Computed values

In3AlAs4 (indium aluminum arsenide) (R3m) | r²SCAN | unit cell volume (hexagonal axes, 24 atoms): 648.4 Å³
SiO2 (Cc) | non-SCC DFTB (tight binding) | volume of the unit cell (Z = 8): 343.4 Å³
Ag3 Sb1 Te4 (I-42m) | HSE06 | cell volume: 535.7 Å³ | number of atoms in the cell: 16
TaNbN2 (tantalum niobium nitride) (P4/mmm) | r²SCAN | conventional cell volume (4 atoms): 42.81 Å³
Mo-Co-Ti compound MoCo2Ti (I4/mmm) | MACE-MPA-0 (machine-learned potential) | unit-cell volume: 104.5 Å³ | number of atoms in the cell: 8 | volume per atom: 13.06 Å³
Cd1 Pb4 S3 Se2 (R3m) | PBEsol | cell volume V (hexagonal axes, 30 atoms): 763.4 Å³
Ni2In-type strontium fluoride | PET-OMat-S (machine-learned potential) | conventional cell volume (Z = 2): 88.85 Å³
C1 Pb3 (Pm) | r²SCAN+rVV10 | volume of the unit cell (12 atoms): 342.7 Å³
Hf-Fe-Ni compound Hf3FeNi2 (Cmmm) | r²SCAN | unit cell volume: 379.9 Å³ | number of formula units Z: 4
Cs3Na3H4F2 (Amm2) | r²SCAN+D3(BJ)-ATM | conventional cell volume: 542.2 Å³ | number of formula units Z: 2 | volume per atom: 22.59 Å³
Ba2PtAs2 (barium platinum arsenide) (C2/m) | PBEsol | cell volume V: 558.8 Å³ | number of formula units Z: 4
BaPdCl5 (barium palladium chloride) (Immm) | r²SCAN+rVV10 | unit cell volume (Z = 2): 360.9 Å³
Hf-Ti-Zn compound HfTiZn2 (Fm-3m) | HSE06 | volume of the conventional unit cell: 267.5 Å³ | number of formula units Z: 4
Cd5 Se1 Te4 (P3m1) | r²SCAN+rVV10 | cell volume: 666.8 Å³ | number of formula units Z: 2
Cr1 Mn7 O40 Si16 (P1) | r²SCAN+U | unit cell volume (Z = 1): 620.8 Å³
Mg2AgIn (P4/mmm) | r²SCAN | cell volume: 80.88 Å³ | number of formula units Z: 1